{"formula": "zinc indium gallium germanide (ZnIn3Ga3Ge2)", "sg": "P-62m", "xc": "DFT-r2SCAN", "reflectance (λ = 450 nm) [%]": 84, "reflectance (λ = 550 nm) [%]": 85, "reflectance (λ = 633 nm) [%]": 82, "reflectance (λ = 650 nm) [%]": 82}
{"formula": "β′-TaRu(101)/zircon-type ZrSiO4(110)", "xc": "r2SCAN+rVV10", "smallest cross-interface atomic separation [angstrom]": 2.10, "dipole potential step across the interface [eV]": 0.38}
{"formula": "Sr9HO8", "sg": "I4/mmm", "xc": "r2SCAN+rVV10", "total magnetic moment per atom [μB per atom]": 0.0}
{"formula": "Hf4FeSn2 intermetallic", "sg": "I4/mcm", "case": "(210) surface plane", "xc": "DFT-r2SCAN", "surface formation energy [J/m2]": 1.5}
{"formula": "N2O2Pt", "sg": "R-3m", "case": "H_{i}", "xc": "r2SCAN+rVV10 with HSE06 band edges", "zero-phonon energy for hole capture at a centre of charge 0 [eV]": 2.17, "structural relaxation energy after a defect of charge 0 captures a hole [eV]": 1.66}
{"formula": "CaNi0.75Fe0.25Si2O6", "sg": "C2/c", "case": "random alloy", "xc": "r2SCAN+U", "atomic volume [Å³ per atom]": 11}
{"formula": "rubidium yttrium protactinium selenide (Rb2Y2PaSe6)", "sg": "C2/m", "xc": "r2SCAN+rVV10", "conduction-band effective mass [mₑ]": 2.20}
{"formula": "β-Ga2O3", "sg": "C2/m", "case": "Si on Ga's site next to a vacancy of O", "xc": "DFT-HSE06", "binding energy Eb (EF at the CBM, > 0 is attractive) [eV]": -1.07, "binding energy Eb (neutral pair from neutral constituents, > 0 is attractive) [eV]": -1.07}